Simulation summary

## trigonal InAl<sub>2</sub>NAs<sub>2</sub> (space group P3m1, no. 156)
PET-OMAD-S (machine-learned potential) results
unit cell volume: 120.5 Å³
number of formula units Z: 1

## Hf2TaNiSi4 (space group Pmm2)
MACE-MPA-0 (machine-learned potential) results
unit cell volume: 123.7 Å³
number of formula units Z: 1

## orthorhombic Sc<sub>2</sub>Co<sub>2</sub>MnFeGe<sub>4</sub> (space group C222, no. 21)
HSE results
remark: not the ground state
unit cell volume (20 atoms): 320.9 Å³

## Cu2HgSnTe2Se2 (space group C2)
r2SCAN+rVV10 results
unit cell volume: 430.7 Å³
number of atoms in the cell: 16

## orthorhombic WRu<sub>6</sub>Ti<sub>5</sub> (space group Cmmm, no. 65)
HSE results
unit cell volume: 343.1 Å³
number of formula units Z: 2

## monoclinic Y<sub>4</sub>InGaN<sub>6</sub> (space group P2/m, no. 10)
PET-OMat-S (machine-learned potential) results
unit cell volume: 163.5 Å³
number of formula units Z: 1

## cubic RbLaPt<sub>4</sub> (space group F-43m, no. 216)
r2SCAN+rVV10 results
unit cell volume: 475.4 Å³
number of atoms in the cell: 24
volume per atom: 19.81 Å³

## chalcopyrite ZnSiN<sub>2</sub>
r²SCAN results
unit cell volume: 163.9 Å³
number of formula units Z: 4
volume per atom: 10.24 Å³

## tetragonal HgCd<sub>3</sub>Te<sub>4</sub> (space group I-42m, no. 121)
DFT-LDA results
unit cell volume (16 atoms): 523.4 Å³

## Pb2ZnSn3S6 (space group C2/m)
HSEsol results
unit cell volume: 561.3 Å³
number of formula units Z: 2

## ZnAl2P2S (space group Pca21)
r²SCAN results
unit cell volume (Z = 4): 485.3 Å³

## MgHg4S4Se (space group Imm2)
r²SCAN results
unit cell volume: 520.8 Å³
number of formula units Z: 2

## cubic Sc<sub>4</sub>N<sub>3</sub> (space group Pm-3m, no. 221)
r²SCAN results
unit cell volume: 91.28 Å³
number of formula units Z: 1

## triclinic MgNiIn<sub>4</sub>Al<sub>4</sub>F<sub>30</sub> (space group P-1, no. 2)
r2SCAN+rVV10 results
unit cell volume (Z = 1): 466.8 Å³

## monoclinic ScSbSe<sub>3</sub> (space group P2<sub>1</sub>/m, no. 11)
HSE06+D3(BJ) results
unit cell volume (Z = 2): 247.7 Å³

## monoclinic CaHf<sub>4</sub>N<sub>6</sub> (space group C2, no. 5)
r²SCAN results
unit cell volume: 289.1 Å³
number of formula units Z: 2

## orthorhombic Hf<sub>2</sub>Ag (space group Cmmm, no. 65)
SevenNet-l3i5 (machine-learned potential) results
unit cell volume (12 atoms): 245.4 Å³
volume per atom: 20.45 Å³

## rhombohedral FeTiN<sub>2</sub> (space group R-3m, no. 166)
r²SCAN results
unit cell volume (hexagonal axes): 114.2 Å³
number of atoms in the cell: 12

## monoclinic Zr<sub>2</sub>HfPdSi<sub>4</sub> (space group Pm, no. 6)
MACE-MPA-0 (machine-learned potential) results
unit cell volume (8 atoms): 135.5 Å³
volume per atom: 16.93 Å³

## FeMn (space group R-3m)
GGA-PBEsol results
remark: not the ground state; doubtful
unit cell volume (hexagonal axes, 6 atoms): 61.27 Å³
volume per atom: 10.21 Å³

## tetragonal CuInSnTe<sub>4</sub> (space group I-4, no. 82)
r2SCAN+rVV10 results
unit cell volume: 456.8 Å³
number of atoms in the cell: 14

## monoclinic WZr<sub>3</sub>Si<sub>4</sub> (space group Pm, no. 6)
GGA-PBE results
unit cell volume: 133.9 Å³
number of formula units Z: 1

## orthorhombic CuAg<sub>2</sub>Zn<sub>6</sub> (space group Cmmm, no. 65)
r²SCAN results
unit cell volume: 269.6 Å³
number of formula units Z: 2

## hexagonal RbThAu<sub>4</sub> (space group P6/mmm, no. 191)
r²SCAN results
unit cell volume (Z = 1): 167.4 Å³
volume per atom: 27.90 Å³

## cubic TiCo<sub>2</sub>In (space group Fm-3m, no. 225)
MACE-MPA-0 (machine-learned potential) results
unit cell volume (Z = 4): 224.0 Å³
volume per atom: 14.00 Å³

## triclinic SrAgBr<sub>6</sub> (space group P-1, no. 2)
HSE results
unit cell volume: 304.7 Å³
number of atoms in the cell: 8

## triclinic C<sub>26</sub>H<sub>8</sub>Cl<sub>2</sub>F<sub>14</sub>N<sub>2</sub>O<sub>4</sub> (space group P-1, no. 2)
SevenNet-l3i5+D3(BJ) (machine-learned potential) results
unit cell volume: 645.6 Å³
number of formula units Z: 1

## cubic Y<sub>4</sub>CaCdSe<sub>8</sub> (space group F-43m, no. 216)
GGA-PBE results
unit cell volume (Z = 4): 1691 Å³

## monoclinic SrTa<sub>2</sub>P<sub>2</sub>O<sub>11</sub> (space group Cm, no. 8)
GGA-PBEsol results
unit cell volume: 442.6 Å³
number of formula units Z: 2

## orthorhombic Ga<sub>2</sub>Sb<sub>3</sub>N<sub>4</sub>As (space group Imm2, no. 44)
r²SCAN results
unit cell volume (Z = 2): 352.6 Å³

## orthorhombic Sr<sub>2</sub>AuAl (space group Amm2, no. 38)
mBEEF results
unit cell volume: 256.0 Å³
number of formula units Z: 2

## zinc-blende CdSe (space group F-43m)
revPBE results
unit cell volume (Z = 4): 245.4 Å³
volume per atom: 30.67 Å³